Formula; Space group; Case; Functional; Result; experiment
CsUF6; R-3; -; r2SCAN+U; "vibrational entropy S_vib at T = 50 K 57.6 J/(mol K); vibrational entropy S_vib at T = 100 K 124.8 J/(mol K); vibrational entropy S_vib at T = 200 K 220.8 J/(mol K); vibrational entropy S_vib at T = 298 K 287.2 J/(mol K); vibrational entropy S_vib at T = 600 K 416.8 J/(mol K); vibrational entropy S_vib at T = 1000 K 516.8 J/(mol K)"; -
tantalum antimonide Ta5Sb4; I4/m; -; r2SCAN meta-GGA; "vibrational entropy S_vib at T = 50 K 36.0 J/(mol K); vibrational entropy S_vib at T = 100 K 118.8 J/(mol K); vibrational entropy S_vib at T = 200 K 247.5 J/(mol K); vibrational entropy S_vib at T = 298 K 332.1 J/(mol K); vibrational entropy S_vib at T = 600 K 485.1 J/(mol K); vibrational entropy S_vib at T = 1000 K 599.4 J/(mol K)"; -
Gd2VO8As; I-4m2; -; r2SCAN meta-GGA; "vibrational entropy S_vib at T = 50 K 17 J/(mol K); vibrational entropy S_vib at T = 100 K 64 J/(mol K); vibrational entropy S_vib at T = 200 K 164 J/(mol K); vibrational entropy S_vib at T = 298 K 245 J/(mol K); vibrational entropy S_vib at T = 600 K 420 J/(mol K); vibrational entropy S_vib at T = 1000 K 564 J/(mol K)"; -
ordered Sn0.5Si0.5O2; P-1; -; a learned potential, harmonic, at constant volume, on a structure that the potential relaxed and DFT didn't; MLIP harmonic C_V(298 K) 48.6 J/(mol K); -
Sc8GeAs3Te4; R-3m; -; r2SCAN meta-GGA; "energy above hull (E_hull) 24 meV per atom; cohesive energy E_c 4.80 eV atom⁻¹; DOS at the Fermi level 0.42 per eV per atom; bare Sommerfeld coefficient 15.8 mJ/(mol K²); density ρ 5.26 g/cm3; energy of formation including the spin-orbit interaction -1.433 eV atom⁻¹"; -
vanadium palladium nitride V3PdN; Cmcm; -; r2SCAN meta-GGA; "energy above hull (E_hull) 100 meV per atom; cohesive energy E_c 5.24 eV atom⁻¹; DOS at the Fermi level 0.65 per eV per atom; bare Sommerfeld coefficient 7.65 mJ/(mol K²); density ρ 7.51 g/cm3"; -
ZrPd7Ga2; I4/mmm; -; r2SCAN meta-GGA; "energy above hull (E_hull) 52 meV per atom; cohesive energy E_c 4.68 eV atom⁻¹; DOS at the Fermi level 0.35 per eV per atom; bare Sommerfeld coefficient 8.2 mJ/(mol K²); density ρ 10.02 g/cm3"; -
zinc manganese scandium sulfide ZnMnScS4; Imma; -; r2SCAN meta-GGA; "energy above hull (E_hull) 50 meV per atom; cohesive energy E_c 4.28 eV atom⁻¹; DOS at the Fermi level 0.18 per eV per atom; bare Sommerfeld coefficient 2.94 mJ/(mol K²); density ρ 3.56 g/cm3"; -
strontium zirconium selenide SrZr4Se8; R-3m; -; r2SCAN+rVV10; "energy above hull (E_hull) 8 meV per atom; cohesive energy E_c 5.35 eV atom⁻¹; DOS at the Fermi level 0.36 per eV per atom; bare Sommerfeld coefficient 11.0 mJ/(mol K²); density ρ 5.00 g/cm3"; -
Pt4Ni3Sn; I4/mmm; (100) surface, 3.9 Å film; PBEsol+DMFT; linear specific heat coefficient γ 92.80 mJ/(mol K²); -
Co6Al5Ge; Cmmm; (010) surface, 6.0 Å film; PBEsol+DMFT; linear specific heat coefficient γ 34.04 mJ/(mol K²); -
Fe; Fm-3m; -; PBEsol+DMFT; linear specific heat coefficient γ 7.247 mJ/(mol K²); Fe (Im-3m): Sommerfeld coefficient 4.98 mJ/(mol K²) (low temperature, low-temperature heat capacity)
cesium potassium copper fluoride Cs2KCu2F7; I4/mmm; -; r2SCAN meta-GGA; "energy above hull (E_hull) 37 meV per atom; cohesive energy E_c 3.79 eV atom⁻¹; DOS at the Fermi level 0.14 per eV per atom; bare Sommerfeld coefficient 4.1 mJ/(mol K²); density ρ 4.80 g/cm3"; -
intermetallic Ba5Sr6Ca; Immm; -; r2SCAN meta-GGA; "energy above hull (E_hull) 9 meV per atom; cohesive energy E_c 1.93 eV atom⁻¹; DOS at the Fermi level 0.71 per eV per atom; bare Sommerfeld coefficient 19.9 mJ/(mol K²); density ρ 2.91 g/cm3"; -
neodymium nickel germanide NdNi2Ge2; I4/mmm; -; r2SCAN meta-GGA; "energy above hull (E_hull) 0.0 meV per atom; DOS at the Fermi level 0.66 per eV per atom; bare Sommerfeld coefficient 7.80 mJ/(mol K²); density ρ 8.11 g/cm3"; -
vanadium mercury nitride V6Hg2N; P4/mmm; -; PBEsol+DMFT; linear specific heat coefficient γ 33.102 mJ/(mol K²); -
intermetallic Sc2CrAl3; R-3m; -; r2SCAN meta-GGA; "energy above hull (E_hull) 0.0 meV per atom; cohesive energy E_c 4.18 eV atom⁻¹; DOS at the Fermi level 0.66 per eV per atom; bare Sommerfeld coefficient 9.30 mJ/(mol K²); density ρ 3.44 g/cm3"; -
hafnium tungsten boride Hf2WB6; P6/mmm; -; r2SCAN meta-GGA; "energy above hull (E_hull) 106 meV per atom; cohesive energy E_c 7.16 eV atom⁻¹; DOS at the Fermi level 0.26 per eV per atom; bare Sommerfeld coefficient 5.40 mJ/(mol K²); density ρ 11.81 g/cm3; energy of formation including the spin-orbit interaction -0.723 eV atom⁻¹"; -
intermetallic Mg4Pt3Zn; I4/mmm; -; r2SCAN meta-GGA; "energy above hull (E_hull) 44 meV per atom; cohesive energy E_c 3.89 eV atom⁻¹; DOS at the Fermi level 0.29 per eV per atom; bare Sommerfeld coefficient 5.52 mJ/(mol K²); density ρ 9.82 g/cm3; energy of formation including the spin-orbit interaction -0.693 eV atom⁻¹"; -
intermetallic Mg4IrPt3; P4/mmm; -; r2SCAN meta-GGA; "energy above hull (E_hull) 26 meV per atom; cohesive energy E_c 4.63 eV atom⁻¹; DOS at the Fermi level 0.30 per eV per atom; bare Sommerfeld coefficient 5.60 mJ/(mol K²); density ρ 11.94 g/cm3; energy of formation including the spin-orbit interaction -0.721 eV atom⁻¹"; -
Nb; Im-3m; (001)-plane biaxial strain: -2%; PBEsol+DMFT; linear specific heat coefficient γ 3.885 mJ/(mol K²); unstrained Nb (bcc, Im-3m): Sommerfeld coefficient 7.8 mJ/(mol K²)
NiPd12Al3; P4/mmm; -; r2SCAN meta-GGA; "energy above hull (E_hull) 60 meV per atom; cohesive energy E_c 4.48 eV atom⁻¹; DOS at the Fermi level 0.72 per eV per atom; bare Sommerfeld coefficient 27.2 mJ/(mol K²); density ρ 10.23 g/cm3"; -
nickel platinum selenide Ni2PtSe6; R-3; -; PBEsol+DMFT; linear specific heat coefficient γ 11.403 mJ/(mol K²); -
intermetallic Pd2AuSn; Fm-3m; -; PBEsol+DMFT; linear specific heat coefficient γ 3.364 mJ/(mol K²); -